DFT results

[r²SCAN] magnetite (Fe3O4) (Fd-3m): spin moment of Fe = 3.62 μB; vs expt.: ordered moment 3.7 μB (powder, for Fe, 298 K, B (octahedral) site, room temperature uncertain)
[HSE] Na₂Mn(CO₃)₂ (R-3, no. 148): calculated least direct gap = 5.13 eV
[r²SCAN] NdNi₂As₂ (I4/mmm, no. 139), (001)-oriented surface, half a plane of Nd termination above As: tensile surface stress averaged over directions = 1.1 N/m
[r²SCAN] Sc₂MgCrC (P4/mmm, no. 123): calculated band gap = 0.0 eV
[r²SCAN] SrAg₃Zn (P6₃/mmc, no. 194): mean Bader charge (Sr) = 1.41 e, mean Bader charge (Ag) = -0.52 e, mean Bader charge (Zn) = 0.15 e
[r2SCAN+D3(BJ)-ATM] Cd₃Zn₂S₄Se (R3m, no. 160), -1.5% uniaxial strain parallel to [11-20]: volume = 23 Å³ per atom
[r²SCAN] amorphous HfAl2O5, Mg on Hf's site, mean over sites (remark: the same calculation in HSE06 failed its lab check; a learned potential made the glass): transition level above valence band (0/-1) = 1.00 eV, transition level above valence band (-1/-2) = 0.73 eV, transition level above valence band (0/-2) = 0.86 eV
[HSE06+D3] half-Heusler TiCoSb: formation energy = -0.6 eV per atom
[SCAN] Cs₄SiGeS₆ (Cm, no. 8), 8 GPa: calculated band gap = 3.0 eV
[r²SCAN] M-GdTaO₄, neutral Ta-site vacancy, under tantalum-rich conditions: formation energy = 14.4 eV
[r2SCAN with HSE06 band edges] WSb₂O₆ (P-1, no. 2), Sn replacing Sb, lattice site 2i, frac. coords [0.38, 0.92, 0.33]: transition level above valence band (+1/0) = 1.18 eV, transition level below conduction band (+1/0) = 1.27 eV, transition level above valence band (0/-1) = 1.21 eV, transition level below conduction band (0/-1) = 1.23 eV
[r²SCAN] Nb₂Cr₃Mn (R-3m, no. 166): permittivity at 633 nm (ε1) = 5.4, permittivity at 633 nm (ε2) = 37
[r²SCAN] Sr3Rh2Au2Ge4 (Immm): states at the Fermi level per eV per atom of its element (Sr 4d) = 0.36, states at the Fermi level per eV per atom of its element (Rh 4d) = 0.43, states at the Fermi level per eV per atom of its element (Au 5d) = 0.055, states at the Fermi level per eV per atom of its element (Ge 4s) = 0.019, states at the Fermi level per eV per atom of its element (Ge 4p) = 0.35
[r2SCAN with spin–orbit coupling] ScSbO₄ (Cmmm, no. 65), hole carriers: Seebeck coefficient at 300 K (doping 1e+18 per cm³) = 564 μV/K, Seebeck coefficient at 300 K (doping 1e+19 per cm³) = 367 μV/K, Seebeck coefficient at 300 K (doping 1e+20 per cm³) = 181 μV/K, Seebeck coefficient at 300 K (doping 1e+21 per cm³) = 54 μV/K
[r²SCAN] MnCu3Zn12 (P4/mmm): site moments (Mn) = 3.50 μB
[r²SCAN] CaAg₃Rh₄O₁₂ (Im-3, no. 204): plasma frequency = 1.10 eV, rms Fermi velocity = 1.34 ×10⁵ m/s, resistivity times mean free path = 56.6 ×10⁻¹⁶ Ω m², spin polarisation of current = -86 %